| Formula | Space group | Theory | Result |
|---|---|---|---|
| hexagonal MoNi₂ | P6/mmm, hexagonal | PBEsol | unit cell volume 35.57 Å³; number of formula units Z 1 |
| RbPaSe3 | Pm-3m | r²SCAN+rVV10 | volume of the unit cell 164.0 Å³; number of formula units Z 1; volume per atom 32.80 Å³ |
| orthorhombic Th₃Tl₅ | Cmcm, orthorhombic | r2SCAN | unit cell volume 911.7 Å³; number of formula units Z 4 |
| LaAmCl4 | C2/c | r²SCAN+rVV10 | cell volume 643.4 Å³; number of atoms in the cell 24 |
| monoclinic C₄H₉N₃O₂ | P2₁/c, monoclinic | r²SCAN+rVV10 | volume of the conventional unit cell (Z = 4) 610.6 Å³ |
| chalcopyrite LiInS₂ | - | r2SCAN | volume of the unit cell (16 atoms) 365.1 Å³ |
| Pt2Ni5 | C2/m | MEAM (force field) | unit cell volume 170.0 Å³; number of formula units Z 2; volume per atom 12.15 Å³ |
| CrB4 | Pnnm | PBE | volume of the unit cell (Z = 2) 73.53 Å³ |
| Mg2GeSiP4 | I-4 | r2SCAN | volume of the conventional unit cell (16 atoms) 343.2 Å³ |
| Ba4GeBr10 | I4/m | AM05 | unit-cell volume 1044 Å³; number of atoms in the cell 30; volume per atom 34.79 Å³ |
| tetragonal LaCoNiP₂ | I4̄m2, tetragonal | PBEsol | cell volume V (Z = 2) 154.9 Å³ |
| tetragonal Sr₄Ta₃O₁₀ | I4/mmm, tetragonal | r2SCAN | volume of the unit cell (Z = 2) 465.8 Å³ |